With r²SCAN+U, we obtain for Fe7Ti5O18 (P1) a unit-cell volume of 316.2 Å³ and a number of atoms in the cell of 30.